Simulation summary

r2SCAN+rVV10 run on monoclinic In2Sc3KSe6 (space group C2/m, No. 12) finished: cell volume V (24 atoms) = 604.8 Å³
r²SCAN run on cubic MoCaF3 (space group Pm-3m, No. 221) finished: cell volume V (5 atoms) = 84.40 Å³